DFT results

crystal & symmetry & theory & result \\
\hline
C6H6Br3N & #11 & r²SCAN+rVV10 & electrons per atom (filled shells, C 2p) 2.7; band centre from the valence band top (filled shells, C 2p) -4.92 eV; electrons per atom (filled shells, H 1s) 0.6; band centre from the valence band top (filled shells, H 1s) -6.73 eV; electrons per atom (filled shells, N 2p) 3.9; band centre from the valence band top (filled shells, N 2p) -8.36 eV \\
K4CaPu3O12 & Im-3m & r²SCAN+U & electrons per atom (filled shells, O 2p) 4.6; band centre from the valence band top (filled shells, O 2p) -2.78 eV \\
RbK2BiI6 & #146 & r²SCAN+rVV10 & electrons per atom (filled shells, Rb 4p) 6.0; band centre from the valence band top (filled shells, Rb 4p) -9.67 eV; electrons per atom (filled shells, K 3p) 6.0; band centre from the valence band top (filled shells, K 3p) -12.46 eV; electrons per atom (filled shells, Bi 6s) 2.0; band centre from the valence band top (filled shells, Bi 6s) -9.76 eV \\
Ce3PdPt2TlPb2 & #38 & r2SCAN & electrons per atom (filled shells, Pt 5d) 8.9; band centre from the Fermi level (filled shells, Pt 5d) -3.41 eV; electrons per atom (filled shells, Tl 6s) 1.3; band centre from the Fermi level (filled shells, Tl 6s) -6.93 eV; electrons per atom (filled shells, Tl 6p) 2.0; band centre from the Fermi level (filled shells, Tl 6p) -2.29 eV \\
C18N2S2Br2F10 & #14 & r²SCAN+rVV10 & electrons per atom (filled shells, Br 4p) 4.9; band centre from the valence band top (filled shells, Br 4p) -3.21 eV; electrons per atom (filled shells, F 2p) 5.2; band centre from the valence band top (filled shells, F 2p) -6.76 eV \\
MnFePd4 & Cmmm & r2SCAN & electrons per atom (filled shells, Mn 3d) 5.4; band centre from the Fermi level (filled shells, Mn 3d) -3.32 eV; electrons per atom (filled shells, Fe 3d) 6.4; band centre from the Fermi level (filled shells, Fe 3d) -4.09 eV; electrons per atom (filled shells, Pd 4d) 9.4; band centre from the Fermi level (filled shells, Pd 4d) -2.99 eV \\
C11H11N3 & #5 & r²SCAN+rVV10 & electrons per atom (filled shells, C 2p) 2.7; band centre from the valence band top (filled shells, C 2p) -5.24 eV; electrons per atom (filled shells, H 1s) 0.6; band centre from the valence band top (filled shells, H 1s) -6.91 eV; electrons per atom (filled shells, N 2p) 3.7; band centre from the valence band top (filled shells, N 2p) -5.41 eV \\
At4Cl & #1 & r²SCAN+rVV10 & electrons per atom (filled shells, At 6p) 4.9; band centre from the valence band top (filled shells, At 6p) -2.02 eV; electrons per atom (filled shells, Cl 3p) 5.4; band centre from the valence band top (filled shells, Cl 3p) -2.32 eV \\
Ba4HfRu3O12 & R-3m & r2SCAN & electrons per atom (filled shells, O 2p) 5.0; band centre from the valence band top (filled shells, O 2p) -3.83 eV \\
CrB-type NiB & - & r2SCAN & electrons per atom (filled shells, Ni 3d) 8.7; band centre from the Fermi level (filled shells, Ni 3d) -3.04 eV; electrons per atom (filled shells, B 2p) 2.7; band centre from the Fermi level (filled shells, B 2p) -6.00 eV \\
Mg2Au2Zn & #127 & r2SCAN & electrons per atom (filled shells, Au 5d) 9.8; band centre from the Fermi level (filled shells, Au 5d) -5.17 eV; electrons per atom (filled shells, Zn 3d) 10; band centre from the Fermi level (filled shells, Zn 3d) -7.53 eV \\
NiRh2Pt6 & #12 & r2SCAN & electrons per atom (filled shells, Ni 3d) 8.7; band centre from the Fermi level (filled shells, Ni 3d) -2.21 eV; electrons per atom (filled shells, Rh 4d) 8.2; band centre from the Fermi level (filled shells, Rh 4d) -2.80 eV; electrons per atom (filled shells, Pt 5d) 8.9; band centre from the Fermi level (filled shells, Pt 5d) -3.61 eV \\
AgBiF5 & #15 & r2SCAN & electrons per atom (filled shells, Ag 4d) 9.3; band centre from the valence band top (filled shells, Ag 4d) -2.47 eV; electrons per atom (filled shells, Bi 6s) 1.8; band centre from the valence band top (filled shells, Bi 6s) -7.69 eV; electrons per atom (filled shells, Bi 6p) 0.9; band centre from the valence band top (filled shells, Bi 6p) -4.62 eV \\
Cs2WBr4F2 & #12 & r²SCAN+U+rVV10 & electrons per atom (filled shells, F 2p) 5.6; band centre from the valence band top (filled shells, F 2p) -4.83 eV \\
CaCu2In & #62 & r2SCAN & electrons per atom (filled shells, Cu 3d) 9.8; band centre from the Fermi level (filled shells, Cu 3d) -3.12 eV; electrons per atom (filled shells, In 5s) 1.4; band centre from the Fermi level (filled shells, In 5s) -5.94 eV; electrons per atom (filled shells, In 5p) 3.1; band centre from the Fermi level (filled shells, In 5p) -2.43 eV \\
Ca2AgGa & #225 & r2SCAN & electrons per atom (filled shells, Ag 4d) 9.9; band centre from the Fermi level (filled shells, Ag 4d) -4.79 eV; electrons per atom (filled shells, Ga 4s) 1.6; band centre from the Fermi level (filled shells, Ga 4s) -5.77 eV; electrons per atom (filled shells, Ga 4p) 3.3; band centre from the Fermi level (filled shells, Ga 4p) -1.15 eV \\
Sc2Zr3NbN6 & #12 & r2SCAN & electrons per atom (filled shells, Sc 3d) 1.5; band centre from the Fermi level (filled shells, Sc 3d) -4.26 eV; electrons per atom (filled shells, Zr 4d) 2.4; band centre from the Fermi level (filled shells, Zr 4d) -4.46 eV; electrons per atom (filled shells, Nb 4d) 3.6; band centre from the Fermi level (filled shells, Nb 4d) -3.52 eV \\
Hf2TiCu4Si4 & Immm & r2SCAN & electrons per atom (filled shells, Hf 5d) 3.3; band centre from the Fermi level (filled shells, Hf 5d) -3.32 eV; electrons per atom (filled shells, Ti 3d) 3.0; band centre from the Fermi level (filled shells, Ti 3d) -1.91 eV; electrons per atom (filled shells, Cu 3d) 9.7; band centre from the Fermi level (filled shells, Cu 3d) -4.45 eV \\
C10H10BrClN2OS & P-1 & r²SCAN+rVV10 & electrons per atom (filled shells, N 2p) 3.6; band centre from the valence band top (filled shells, N 2p) -6.54 eV; electrons per atom (filled shells, S 3p) 4.4; band centre from the valence band top (filled shells, S 3p) -1.62 eV; electrons per atom (filled shells, Br 4p) 5.0; band centre from the valence band top (filled shells, Br 4p) -2.42 eV \\
FeGa4Al & #140 & r2SCAN & electrons per atom (filled shells, Fe 3d) 6.9; band centre from the Fermi level (filled shells, Fe 3d) -2.18 eV; electrons per atom (filled shells, Ga 4s) 1.1; band centre from the Fermi level (filled shells, Ga 4s) -6.11 eV; electrons per atom (filled shells, Ga 4p) 2.0; band centre from the Fermi level (filled shells, Ga 4p) -3.92 eV \\
Ca3Ag2Au4 & #12 & r2SCAN & electrons per atom (filled shells, Ag 4d) 9.9; band centre from the Fermi level (filled shells, Ag 4d) -4.88 eV; electrons per atom (filled shells, Au 5d) 9.8; band centre from the Fermi level (filled shells, Au 5d) -4.56 eV \\
apatite-type Ba10(PO4)6S & - & r2SCAN & electrons per atom (filled shells, S 3p) 5.5; band centre from the valence band top (filled shells, S 3p) -0.19 eV \\
La3YNi8 & #160 & r2SCAN & electrons per atom (filled shells, Ni 3d) 8.8; band centre from the Fermi level (filled shells, Ni 3d) -1.92 eV \\
ZnGa2Al3 & #2 & r2SCAN & electrons per atom (filled shells, Al 3p) 2.1; band centre from the Fermi level (filled shells, Al 3p) -4.71 eV \\